Computed values

[PBEsol+D3(BJ)] HgGeSe (P3m1, no. 156): calculated Eg = 0.00 eV
[DFT (r2SCAN)] Ga₂BaGe₂ (Cmcm, no. 63): ΔHf = -0.47 eV per atom
[r²SCAN+DMFT at 600 K with a fixed double counting, paramagnetic] Fe₂Mn (Fd-3m, no. 227), double counting: fixed, bands: r2scan, kelvin: 600: PM-state E_gap (DMFT) = 0.0 eV, largest long-lived local moment along one axis in paramagnetic DMFT = 3.52 μB, maximum root-mean-square z component of the instantaneous local moment in DMFT = 3.70 μB
[DFT (r2SCAN)] LaPd2 (Cmcm): elastic constant C44 = 14.1 GPa, elastic constant C55 = 45.0 GPa, elastic constant C66 = 23.8 GPa
[DFT (r2SCAN)] Ni₄Mg₈La (I4/mmm, no. 139): ħω_p = 3.27 eV, square root of the mean-square Fermi velocity = 3.42 ×10⁵ m/s, electrical resistivity times electron MFP = 17.2 ×10⁻¹⁶ Ω m², plasma frequency along the direction where it is lowest = 2.79 eV, highest plasma frequency ωp in any direction = 3.49 eV, ρ0λ along the best axis = 15.6 ×10⁻¹⁶ Ω m²
[DFT (r2SCAN)] PdCrP (P-62m, no. 189): magnetic moment = 1.06 μ_B/atom
[hybrid DFT (HSE06)] amorphous O₀.₆₆₆₇Ge₀.₃₃₃₃, Ag on the Ge site (remark: this method missed its lab check; a learned potential made the glass): 1σ site-to-site variation in the vertical trap level above EV, charge state change -2 to -1 = 0.48 eV
[DFT (r2SCAN)] MgTi4Se8 (R-3m): principal component of the electric field gradient at the magnesium site = -0.06 ×10²¹ V/m², Mg quadrupolar asymmetry parameter ηQ = 0.00, magnitude of e²qQ/h at the Mg site = 0.290 MHz, highest zero-field quadrupole resonance frequency of the Mg nuclei = 0.087 MHz
[BEEF-vdW] In₂Ba₃Ge₂(100) slab (Immm, no. 71), slab thickness = 11.2 Å: density of electronic states g(E) within roughly 0.2 eV on either side of the Fermi level = 1.101 states/eV per atom
[r²SCAN with spin–orbit coupling] AgCsH₂Cl₄ (I222, no. 23): SOC-induced valence-band spin splitting = 23 meV, spin splitting of the conduction band = 0.00 meV
[r²SCAN+rVV10] Sc₂BiF₃ (Cmcm, no. 63): magnetic moment = 0.00 μ_B/atom
[hybrid DFT (HSE06)] Ti₅Te₈ (C2/m, no. 12): calculated Eg = 0.09 eV
[r²SCAN+rVV10] GaZnAgPo₃(100) slab (Cm, no. 8): surface energy = 0.39 J/m2
[DFT (r2SCAN)] AlIrV₆ (Amm2, no. 38): reflectance at a wavelength of 450 nm = 56 %, reflectance at a wavelength of 550 nm = 57 %, reflectance at a wavelength of 633 nm = 63 %, reflectance at a wavelength of 650 nm = 63 %
[hybrid DFT (HSE06)] YSH (P63/mmc), -2% biaxial strain in the (11-20) plane: calculated Eg^dir = 2.717 eV, strain energy = 8.490 meV atom⁻¹, mean in-plane stress σ∥ (positive = tensile) = -4.689 GPa
[DFT (r2SCAN)] NbCaF₆ (P-1, no. 2): calculated Eg = 0.69 eV
[DFT (r2SCAN)] Pd₃CoFe (P2₁/m, no. 11): μ_Fe = 3.42 μB, μ_Co = 2.15 μB
[strained cells' levels (r²SCAN, without spin-orbit coupling)] Bi₃MgSrLi₅ (R3m, no. 160), temperature: 600, bands: hse06, carriers: electrons, doping: 19: deformation potential constant E1 for electrons = 2.3 eV
[DFT (r2SCAN)] Yb3Co (Pnma): absolute local spin moment on Co including SOC = 1.23 μB
[r²SCAN+U] Li3Co3FeO8 (C2/m): electron occupation of the 3d subshell per cobalt atom = 7.2, centroid of the occupied Co 3d PDOS (E_VBM = 0) = -2.07 eV, electron occupation of the 3d subshell per iron atom = 5.9, centroid of the occupied Fe 3d PDOS (E_VBM = 0) = -4.30 eV, electron occupation of the 2p subshell per oxygen atom = 5.0, centroid of the occupied O 2p PDOS (E_VBM = 0) = -3.45 eV
[vdW-DF-cx] Mn₄BC (P4/mcc, no. 124), superlattice period 1 + 1: density of electronic states g(E) within roughly 0.4 eV on either side of the Fermi level = 1.103 states/eV per atom
[DFT (r2SCAN)] SnCuMn (F-43m, no. 216): atomic volume = 18.2 Å³ per atom
[BEEF-vdW] NiMnP (P4/nmm, no. 129) (remark: doubtful: it includes the strain energy of another functional's geometry): ΔHf = -0.50 eV per atom
[optPBE-vdW] AlB2-type ZrB₂ (P6/mmm, no. 191), +4.5% shear, axes [0001] and [1-100]: lowest optical phonon frequency at Γ (imaginary shown as negative) = 405.6 1/cm
[DFT (r2SCAN)] Ir₄Zr₇Y₃ (C2/m, no. 12): interband ε2 averaged over 800–2500 nm = 39
[PBEsol with spin–orbit coupling] CrB-type PtTh: room-temperature resistivity = 18.0 μΩ·cm
[r²SCAN with HSE06 band edges] Sc₄C₃ (I-43d, no. 220), interstitial C (remark: further charges may be stable): zero-phonon line (ZPL) for electron capture at q = -1 = 0.86 eV, structural relaxation energy after a defect of charge -1 captures an electron = 0.20 eV, mean phonon energy Eph for capture of an electron by the -1 charge state = 66 meV, lower bound on the Huang–Rhys factor S for electron capture in charge state -1 = 3.0, classical NMP barrier (e⁻ capture, initial charge state -1) = 0.55 eV, PL band maximum ħω_max for radiative capture of a CBM electron in charge state -1 = 0.66 eV
[hybrid DFT (HSE06)] PaNa₂Br₆ (P-31c, no. 163): calculated Eg = 3.39 eV
[DFT (r2SCAN)] HfRuSn (Pnma): magnitude of e²qQ/h at the Ru site = 83.7 MHz, highest zero-field quadrupole resonance frequency of the Ru nuclei = 23.1 MHz, principal component of the electric field gradient at the tin site = 11.1 ×10²¹ V/m², Sn quadrupolar asymmetry parameter ηQ = 0.18
[DFT-PBEsol] InScYN₃ (P3m1, no. 156), biaxial ε∥ = -2.25%, (10-10) plane (remark: without LO-TO splitting): highest Γ-point phonon frequency = 609 1/cm
[DFT (r2SCAN)] Ni₄Ca₃P₄ (Immm, no. 71) (remark: metallic, and in good metals electrons carry most of the heat): Pugh ratio (K/G) = 1.83, longitudinal wave velocity = 6.41 km/s, sound velocity vT (shear mode) = 3.60 km/s, Debye-averaged speed of sound = 4.01 km/s, θ_Debye = 475 K, theoretical minimum κL = 1.2 W/(m·K)
[DFT (r2SCAN)] InBa₂Ge₃ (Cm, no. 8): electron occupation of the 5p subshell per barium atom = 5.9, occupied Ba 5p band center relative to the Fermi level = -13.85 eV, electron occupation of the 5s subshell per indium atom = 1.3, occupied In 5s band center relative to the Fermi level = -5.72 eV, electron occupation of the 5p subshell per indium atom = 2.4, occupied In 5p band center relative to the Fermi level = -2.69 eV